DFT results

- cubic ScNbFe4 (F-43m): r²SCAN ħω_p 3.74 eV, v_F,rms 3.20 ×10⁵ m/s, ρλ 11.8 ×10⁻¹⁶ Ω m², degree of spin polarization of the current 11 %
- Rh3GaB (P63/mmc): r²SCAN ħω_p 4.09 eV, v_F,rms 3.35 ×10⁵ m/s, ρλ 10.9 ×10⁻¹⁶ Ω m², smallest principal plasma frequency 3.91 eV, ω_p,max 4.43 eV, best-axis ρλ 9.51 ×10⁻¹⁶ Ω m²
- cubic CuAgZnGa (F-43m): r²SCAN ħω_p 8.40 eV, v_F,rms 14.4 ×10⁵ m/s, ρλ 10.2 ×10⁻¹⁶ Ω m²
- tetragonal Fe4Pd15Te (P4/mmm): r²SCAN ħω_p 3.29 eV, v_F,rms 3.14 ×10⁵ m/s, ρλ 19.1 ×10⁻¹⁶ Ω m², smallest principal plasma frequency 2.54 eV, ω_p,max 3.61 eV, best-axis ρλ 16.0 ×10⁻¹⁶ Ω m²
- epsilon-tricobalt nitride: r²SCAN ħω_p 1.43 eV, v_F,rms 1.36 ×10⁵ m/s, ρλ 39.5 ×10⁻¹⁶ Ω m², smallest principal plasma frequency 0.94 eV, ω_p,max 1.61 eV, best-axis ρλ 32.2 ×10⁻¹⁶ Ω m²
- ErCo12B6 (R-3m): r²SCAN ħω_p 2.77 eV, v_F,rms 2.18 ×10⁵ m/s, ρλ 16.8 ×10⁻¹⁶ Ω m², smallest principal plasma frequency 2.45 eV, ω_p,max 2.92 eV, best-axis ρλ 16.6 ×10⁻¹⁶ Ω m²
- monoclinic V2Mo2C3 (C2/m): r²SCAN ħω_p 4.22 eV, v_F,rms 3.79 ×10⁵ m/s, ρλ 11.4 ×10⁻¹⁶ Ω m², smallest principal plasma frequency 3.39 eV, ω_p,max 5.28 eV, best-axis ρλ 7.59 ×10⁻¹⁶ Ω m²
- tetragonal Hf2MnFe5B2 (P4/mbm): r²SCAN ħω_p 2.66 eV, v_F,rms 2.52 ×10⁵ m/s, ρλ 22.6 ×10⁻¹⁶ Ω m², smallest principal plasma frequency 1.75 eV, ω_p,max 3.88 eV, best-axis ρλ 11.6 ×10⁻¹⁶ Ω m²
- cubic Ag3HfS4 (P-43m): r2SCAN+rVV10 ħω_p 1.93 eV, v_F,rms 2.42 ×10⁵ m/s, ρλ 32.9 ×10⁻¹⁶ Ω m²
- monoclinic CuPtSe3 (C2/m): r²SCAN ħω_p 2.48 eV, v_F,rms 2.90 ×10⁵ m/s, ρλ 25.0 ×10⁻¹⁶ Ω m², smallest principal plasma frequency 1.38 eV, ω_p,max 3.31 eV, best-axis ρλ 15.0 ×10⁻¹⁶ Ω m²
- orthorhombic La4Pt7 (C222): r²SCAN ħω_p 2.44 eV, v_F,rms 3.15 ×10⁵ m/s, ρλ 27.8 ×10⁻¹⁶ Ω m², smallest principal plasma frequency 2.08 eV, ω_p,max 2.87 eV, best-axis ρλ 19.1 ×10⁻¹⁶ Ω m²
- MgPd3Au12 (P4/mmm): r²SCAN ħω_p 6.31 eV, v_F,rms 8.94 ×10⁵ m/s, ρλ 11.9 ×10⁻¹⁶ Ω m², smallest principal plasma frequency 6.25 eV, ω_p,max 6.34 eV, best-axis ρλ 11.8 ×10⁻¹⁶ Ω m²
- tetragonal Sc4MoSi3 (I4/mcm): r²SCAN ħω_p 2.38 eV, v_F,rms 2.34 ×10⁵ m/s, ρλ 23.4 ×10⁻¹⁶ Ω m², smallest principal plasma frequency 2.20 eV, ω_p,max 2.69 eV, best-axis ρλ 21.7 ×10⁻¹⁶ Ω m²
- rhombohedral Ti3Nb3Ge2 (R32): r²SCAN ħω_p 3.37 eV, v_F,rms 2.48 ×10⁵ m/s, ρλ 11.6 ×10⁻¹⁶ Ω m², smallest principal plasma frequency 3.35 eV, ω_p,max 3.43 eV, best-axis ρλ 11.1 ×10⁻¹⁶ Ω m²
- SbTeSe3 (P21/m): r2SCAN+rVV10 ħω_p 2.76 eV, v_F,rms 10.6 ×10⁵ m/s, ρλ 68.6 ×10⁻¹⁶ Ω m², smallest principal plasma frequency 0.20 eV, ω_p,max 4.76 eV, best-axis ρλ 23.0 ×10⁻¹⁶ Ω m²
- tetragonal V4MoMn (P4/mmm): r²SCAN ħω_p 4.87 eV, v_F,rms 3.64 ×10⁵ m/s, ρλ 8.55 ×10⁻¹⁶ Ω m², smallest principal plasma frequency 2.67 eV, ω_p,max 5.66 eV, best-axis ρλ 6.31 ×10⁻¹⁶ Ω m²